Simulation summary

[r²SCAN] Al3 Ni1 Sc1 in Pnma: minimum Ni–Al interatomic distance = 2.34 angstrom, minimum Sc–Ni interatomic distance = 2.94 angstrom
[r²SCAN+U+rVV10] C12H18Co3N4O18 in P-1: spontaneous magnetization = 0.072 T